Q: What does r2SCAN+rVV10 give for ordered SrSe0.25S0.75 in P4/mmm?
A: The Sr RMS displacement per axis at 0 K is 0.042 angstrom, the Se RMS displacement per axis at 0 K is 0.042 angstrom and the S RMS displacement per axis at 0 K is 0.054 angstrom.

Q: What does r²SCAN give for HgWO4 in C2/c (at 600 K)?
A: The κ_lat (a axis) is 2.1 W/mK, the b-axis lattice thermal conductivity is 0.91 W/mK and the lattice thermal conductivity along the c axis is 1.9 W/mK.

Q: What does r²SCAN give for Ruddlesden-Popper Ba2ZrO4?
A: The ab-plane hole mass is 3.9 m0 and the mh* along c is 0.99 m0.

Task: estimate the r2SCAN+U result for Sr2LaCoMnO7 in Cm (remark: metallic, and in good metals electrons carry most of the heat).
Answer: bulk/shear modulus ratio 1.90, longitudinal wave velocity 6.52 km/s, transverse acoustic velocity 3.63 km/s, Debye sound velocity vD 4.04 km/s, ΘD 521 K and minimum lattice thermal conductivity 1.4 W/mK

Task: estimate the PBEsol+D3(BJ) result for a Ca6Sn2O(111) slab in Fm-3m (11.2 Å film).
Answer: calculated VBM–CBM gap 0.00 eV

Task: estimate the r²SCAN result for CrNi9Sb2 in P4/mmm.
Answer: magnetic moment per atom 0.29 μB per atom

Q: What does r²SCAN give for WMo2NiB3 in Cmcm?
A: The reflectance at 450 nm is 52 %, the reflectance at 550 nm is 57 %, the reflectance at 633 nm is 58 % and the reflectance at 650 nm is 58 %.

Q: What does HSE give for SrCa3Ga4Al2O12(O2) in Cm?
A: The magnetic moment per atom is 0.00 μB per atom.

Q: What does r2SCAN on a learned potential's paths give for nitrogen vacancy diffusion in Y2Zr2N3 in C2/m (path: the easiest that leads in all three directions)?
A: The 3D migration barrier is 3.19 eV.

Q: What does r²SCAN give for a Ca2BiVO6(110) slab in Cmc2_1?
A: The surface formation energy is 0.66 J/m2.

Q: What does r²SCAN give for B4TeO8 in C2/c?
A: The electron effective mass is 3.80 m0.

Task: estimate the GGA-PBEsol result for TaV5C3 in R3.
Answer: cell volume per atom 11.1 Å³ per atom

Task: estimate the GGA-PBEsol result for Hf5MoN6 in P-6m2.
Answer: DOS near EF (about ±0.4 eV) 0.388 states/eV per atom

Q: What does CHGNet 0.3.0 (machine-learned potential) give for TiVMo2O6 in R3 (remark: doubtful: it relaxed to a cell whose proportions differ from the given one's by over 8%)?
A: The softest optical mode frequency at q = 0 (negative if unstable) is 106.5 cm-1.

Task: estimate the r²SCAN result for CrGa in R-3m.
Answer: PDOS(EF) of chromium 3d orbitals per eV per atom of Cr 0.41, PDOS(EF) of gallium 4s orbitals per eV per atom of Ga 0.049 and PDOS(EF) of gallium 4p orbitals per eV per atom of Ga 0.17

Task: estimate the r²SCAN result for a melilite-type Dy2Be2GeO7(100) slab (top layer O, then Dy).
Answer: surface formation energy 1.32 J/m2

Q: What does r²SCAN give for Sc2PTe in R-3m (remark: metallic, and in good metals electrons carry most of the heat)?
A: The bulk/shear modulus ratio is 1.47, the longitudinal wave velocity is 5.82 km/s, the transverse acoustic velocity is 3.47 km/s, the Debye sound velocity vD is 3.84 km/s, the ΘD is 409 K and the minimum lattice thermal conductivity is 0.91 W/mK.

Task: estimate the r2SCAN+rVV10 with HSE06 band edges result for RbErO2(10-14) on a CuGaS2(110) substrate (remark: 4f levels left out).
Answer: valence band offset (RbErO2 relative to CuGaS2) -0.914 eV and conduction band offset (RbErO2 relative to CuGaS2) 1.99 eV

Q: What does r2SCAN with spin–orbit coupling give for p-type carriers in MgSc2O4 in Fd-3m?
A: The Seebeck coefficient at 600 K and a carrier concentration of 1e+18 cm⁻³ is 839 μV/K, the Seebeck coefficient at 600 K and a carrier concentration of 1e+19 cm⁻³ is 641 μV/K, the Seebeck coefficient at 600 K and a carrier concentration of 1e+20 cm⁻³ is 443 μV/K and the Seebeck coefficient at 600 K and a carrier concentration of 1e+21 cm⁻³ is 251 μV/K.

Task: estimate the r²SCAN result for K2CuH2F8 in P2_1/c.
Answer: distance to the convex hull 0.0 meV per atom, cohesive energy per atom 3.38 eV atom⁻¹ and mass density 2.84 g/cm^3

Task: estimate the r2SCAN+D3(BJ) result for Fr2Ga2P2O in C2/m.
Answer: softest optical mode frequency at q = 0 (negative if unstable) 40.55 cm-1, ε∞ (isotropic average) 6.000 and long-wavelength refractive index n∞ averaged over polarisation directions 2.449

Q: What does HSE06 with spin–orbit coupling give for electron transport in NH4La(SO4)2 in P2_1/m?
A: The maximum power factor divided by relaxation time at room temperature is 6.0 ×10¹⁰ W/(m K² s).

Q: What does r2SCAN+rVV10 give for C18H28CoF6O6 in P-1?
A: The density-of-states mass of conduction electrons is 15 m0, the 300 K effective density of conduction-band states NC is 1.5e+21 cm⁻³, the ΔE to next CB (same spin) is 0.14 eV, the energy of the opposite-spin conduction band minimum above the CBM is 0.17 eV, the mh is 47 m0 and the DOS effective mass m*_DOS (holes) is 9.6 m0.

Task: estimate the MACE-MPA-0 (machine-learned potential) result for AgAl7 in P2/m.
Answer: cell volume per atom 16.6 Å³ per atom